Computed values

compound	symmetry	theory	result
TaRhIrPd	Pmmm	DFT-r2SCAN	field gradient Vzz (Pd) -3.21 ×10²¹ V/m²; quadrupole coupling size (Pd) 51.3 MHz; highest NQR line (Pd) 15.4 MHz
sodium iron arsenide NaFeAs	P4/nmm, tetragonal	DFT-r2SCAN	field gradient Vzz (As) -1.54 ×10²¹ V/m²; field gradient's asymmetry (As) 0.23; quadrupole coupling size (As) 11.6 MHz; highest NQR line (As) 5.86 MHz
MnLiGe2O6	C2/c, monoclinic	r²SCAN+U	field gradient Vzz (Li) 0.162 ×10²¹ V/m²; field gradient's asymmetry (Li) 0.96; quadrupole coupling size (Li) 0.157 MHz; highest NQR line (Li) 0.090 MHz; field gradient Vzz (Mn) 2.01 ×10²¹ V/m²; field gradient's asymmetry (Mn) 0.84
La5P4Te	Immm, orthorhombic	r²SCAN+rVV10	field gradient Vzz (Te) -6.57 ×10²¹ V/m²; field gradient's asymmetry (Te) 0.03
lithium manganese tin oxide Li2MnSn3O8	R-3m, rhombohedral	r²SCAN+U	field gradient Vzz (Li) 0.073 ×10²¹ V/m²; field gradient's asymmetry (Li) 0.00; quadrupole coupling size (Li) 0.070 MHz; highest NQR line (Li) 0.035 MHz; field gradient Vzz (Mn) -2.96 ×10²¹ V/m²; field gradient's asymmetry (Mn) 0.00
magnesium rhodium germanide Mg3Rh4Ge	P4/mmm, tetragonal	DFT-r2SCAN	field gradient Vzz (Rh) 1.31 ×10²¹ V/m²; field gradient's asymmetry (Rh) 0.68; field gradient Vzz (Ge) 0.82 ×10²¹ V/m²; field gradient's asymmetry (Ge) 0.00; quadrupole coupling size (Ge) 3.86 MHz; highest NQR line (Ge) 0.644 MHz
cesium yttrium telluride CsYTe4	P4/nbm, tetragonal	r²SCAN+rVV10	field gradient Vzz (Te) 71.9 ×10²¹ V/m²; field gradient's asymmetry (Te) 0.20
CaTiMo(PO4)3	R3c	r²SCAN+U	field gradient Vzz (Ca) -4.59 ×10²¹ V/m²; field gradient's asymmetry (Ca) 0.00; quadrupole coupling size (Ca) 4.53 MHz; highest NQR line (Ca) 0.971 MHz; field gradient Vzz (Ti) -0.38 ×10²¹ V/m²; field gradient's asymmetry (Ti) 0.00
Sc-Co-Ni-Zn compound Sc4CoNi2Zn	R-3m, rhombohedral	DFT-r2SCAN	field gradient Vzz (Co) 0.87 ×10²¹ V/m²; field gradient's asymmetry (Co) 0.00; quadrupole coupling size (Co) 8.84 MHz; highest NQR line (Co) 1.89 MHz; field gradient Vzz (Ni) -0.10 ×10²¹ V/m²; field gradient's asymmetry (Ni) 0.00
Ca-Ga compound CaGa6	P4/mmm, tetragonal	DFT-r2SCAN	field gradient Vzz (Ca) -0.36 ×10²¹ V/m²; field gradient's asymmetry (Ca) 0.00; quadrupole coupling size (Ca) 0.354 MHz; highest NQR line (Ca) 0.076 MHz
VCs3O3Se	P2_1/m, monoclinic	r²SCAN+rVV10	field gradient Vzz (V) 5.95 ×10²¹ V/m²; field gradient's asymmetry (V) 0.05; quadrupole coupling size (V) 7.48 MHz; highest NQR line (V) 1.60 MHz; field gradient Vzz (Se) 10.5 ×10²¹ V/m²; field gradient's asymmetry (Se) 0.06
Rb2Cs2OI2	I4/mmm, tetragonal	r²SCAN+rVV10	field gradient Vzz (Cs) -13.2 ×10²¹ V/m²; field gradient's asymmetry (Cs) 0.00; quadrupole coupling size (Cs) 1.09 MHz; highest NQR line (Cs) 0.235 MHz; field gradient Vzz (Rb) -15.9 ×10²¹ V/m²; field gradient's asymmetry (Rb) 0.17